Calculated properties

## BiCuSnS4 in Imma
DFT-HSE06 results
theoretical E_g (direct): 0.98 eV
theoretical SOC-corrected band gap: 0.29 eV
theoretical spin-orbit-corrected direct band-gap energy: 0.98 eV

## PbFe(BO3)2 in R-3
r2SCAN+U results
plasma frequency ω_p: 0.48 eV
RMS Fermi velocity: 1.31 ×10⁵ m/s
figure of merit ρ_0λ: 300 ×10⁻¹⁶ Ω m²
minimum plasma frequency: 0.32 eV
ω_p,max: 0.54 eV
ρλ product along the best axis: 244 ×10⁻¹⁶ Ω m²

## A15 Mo3Ge in Pm-3n
DFT-r2SCAN results
plasma frequency ω_p: 5.77 eV
RMS Fermi velocity: 6.32 ×10⁵ m/s
figure of merit ρ_0λ: 9.50 ×10⁻¹⁶ Ω m²

## Na5AtBr4 in C2/m
r2SCAN+rVV10 results
occupation n_6p per At atom: 5.7
VBM-referenced center of mass of the occupied At 6p partial DOS: -1.10 eV
occupation n_4p per Br atom: 5.7
VBM-referenced center of mass of the occupied Br 4p partial DOS: -2.20 eV